Simulation summary

Ca2HgGa (Fm-3m, no. 225) / DFT-r2SCAN / magnetic moment: 0.00 μB per formula unit
Ti3ZnC2 MAX phase / DFT-r2SCAN / magnetic moment: 0.00 μB per formula unit
Li2Al5H (R-3m) / DFT-r2SCAN / magnetic moment: 0.00 μB per formula unit
Co5AlIn2 (I4/mmm, no. 139) / WC (remark: another spin order may be lower) / magnetic moment: 5.04 μB per formula unit
PbNbSe2 (P-6m2, no. 187) / r2SCAN+rVV10 / magnetic moment: 0.00 μB per formula unit
AlSbTe (Ima2, no. 46) / r2SCANh / magnetic moment: 0.00 μB per formula unit
V5CN4 (Amm2, no. 38) / DFT-PBE / magnetic moment: 0.00 μB per formula unit
KLa2Te3 (P-3m1) / DFT-r2SCAN / magnetic moment: 0.00 μB per formula unit
L12 MnPt3 (Pm-3m, no. 221) / DFT-PBE / magnetic moment: 4.29 μB per formula unit
P2S2I4 (C2/m) / optB86b-vdW / magnetic moment: 0.00 μB per formula unit
TaCoNi2 (I4/mmm, no. 139) / DFT-r2SCAN / magnetic moment: 0.00 μB per formula unit
Ac3ZrAs5 (P63/m) / DFT-r2SCAN / magnetic moment: 0.00 μB per formula unit
HgCdO2 (R-3m) / DFT-HSE06 / magnetic moment: 0.00 μB per formula unit
KTh2Ga2Sn2N2 (R-3m, no. 166) / r2SCAN+rVV10 / magnetic moment: 0.00 μB per formula unit
AuTa3O8 (Ibam, no. 72) / DFT-r2SCAN / magnetic moment: 0.00 μB per formula unit
ScAsO3 (R-3, no. 148) / r2SCAN+rVV10 / magnetic moment: 0.00 μB per formula unit